Simulation summary

With PET-OMat-S (machine-learned potential), we obtain for Mn3Ge [Pm-3m] a conventional cell volume of 48.87 Å³, a number of formula units Z of 1 and a volume per atom of 12.22 Å³.
With DFT (r2SCAN), we obtain for Sc2Ni2Ge3 [Cmcm] a unit cell volume (28 atoms) of 439.8 Å³.
With DFT (LDA), we obtain for InSnTe2 [R-3m] a volume of the conventional unit cell (hexagonal axes, 12 atoms) of 351.7 Å³.
With DFT-PBEsol, we obtain for TaNb3C2N2 [Pm] a cell volume of 87.56 Å³ and a number of formula units Z of 1.
With r2SCAN+rVV10, we obtain for o-MgB12C2 a volume of the unit cell (Z = 4) of 433.8 Å³ and a volume per atom of 7.230 Å³.
With HSE12s, we obtain for LiMnPt2Sn2 [P-4m2] a unit cell volume (6 atoms) of 120.5 Å³.
Calculations on ordered Zr0.5Ti0.5O2 [P-4m2] with DFT-PBE yield a unit cell volume of 64.93 Å³ and a number of atoms in the cell of 6.
With PET-MAD-S 1.6+D3(BJ) (machine-learned potential), we obtain for cuprite-type Ag2O a unit cell volume of 106.3 Å³ and a number of atoms in the cell of 6.
Calculations on K2AuSbCl6 [Fm-3m] with PET-OMat-S (machine-learned potential) yield a unit-cell volume of 1219 Å³ and a number of formula units Z of 4.
With MACE-MPA-0 (machine-learned potential), we obtain for K2AgMnF6 [Fm-3m] a unit cell volume (40 atoms) of 660.0 Å³.
With DFT-PBEsol, we obtain for Ti5WSb2 [P-4m2] a unit cell volume of 134.4 Å³ and a number of atoms in the cell of 8.
With DFT-PBE, we obtain for B2 MgAg [Pm-3m] a cell volume (2 atoms) of 37.07 Å³ and a volume per atom of 18.54 Å³.
Calculations on ZrTa [Cmmm] with DFT-PBEsol yield a unit-cell volume of 77.75 Å³ and a number of formula units Z of 2.
Calculations on ordered PbZr0.5Ti0.5O3 [Cm] with DFT (r2SCAN) yield a volume of the conventional unit cell of 276.2 Å³ and a number of atoms in the cell of 20.
Calculations on Mg6Ti3O5N4 [P-3m1] with DFT (r2SCAN) yield a volume of the conventional unit cell (Z = 1) of 170.1 Å³ and a volume per atom of 9.450 Å³.
Calculations on HfPt3 [Pmmn] with DFT (r2SCAN) yield a cell volume (8 atoms) of 129.6 Å³.
Calculations on Tl3LaBr6 [P21/c] with r2SCAN+rVV10 yield a conventional cell volume (20 atoms) of 721.0 Å³.
With AM05+SOC, we obtain for SnGe4Si7 [P3m1] a conventional cell volume (12 atoms) of 264.9 Å³.
With DFT (r2SCAN), we obtain for In3PAs2 [I-4m2] a cell volume V of 330.6 Å³ and a number of atoms in the cell of 12.
Calculations on CrH2 [I4/mmm] with DFT (r2SCAN) yield a cell volume V of 40.32 Å³ and a number of formula units Z of 2.
Calculations on Na6ZnGa2 [R-3m] with DFT-PBEsol (remark: doubtful) yield a cell volume (hexagonal axes) of 705.5 Å³ and a number of formula units Z of 3.
Calculations on HfSnS3Se [Cm] with rev-vdW-DF2 yield a conventional cell volume of 282.9 Å³, a number of atoms in the cell of 12 and a volume per atom of 23.57 Å³.
With r2SCAN+U+rVV10, we obtain for MnBr3 [R-3c] a cell volume (hexagonal axes) of 626.6 Å³, a number of atoms in the cell of 24 and a volume per atom of 26.11 Å³.
Calculations on CdHgSTe [R3m] with PET-OMat-S (machine-learned potential) yield a unit cell volume (hexagonal axes) of 378.8 Å³ and a number of formula units Z of 3.
Calculations on Ni3Sn [P63/mmc] with DFT-PBEsol yield a cell volume (8 atoms) of 99.35 Å³.
Calculations on ordered Ca3Al0.5Ga0.5O [Fm-3m] with DFT-PBEsol yield a cell volume V of 862.0 Å³ and a number of atoms in the cell of 40.
Calculations on CrRu [Cmcm] with DFT (r2SCAN) yield a unit cell volume of 217.4 Å³ and a number of formula units Z of 8.
Calculations on La3LuS4TeSe [P1] with PET-OMAD-S (machine-learned potential) yield a unit-cell volume of 319.1 Å³ and a number of atoms in the cell of 10.
Calculations on ordered In0.5Al0.5N [Pmc2_1] with hybrid DFT (HSE06) yield a conventional cell volume of 101.5 Å³ and a number of atoms in the cell of 8.
With HISS, we obtain for TiW [I4/mmm] a cell volume of 256.9 Å³ and a number of formula units Z of 8.
Calculations on Cs3YF6 [R-3c] with DFT (r2SCAN) yield a volume of the conventional unit cell (hexagonal axes) of 1511 Å³ and a number of formula units Z of 6.
With DFT (r2SCAN), we obtain for CsSrTaO4 [P2_12_12_1] a unit cell volume (28 atoms) of 518.8 Å³.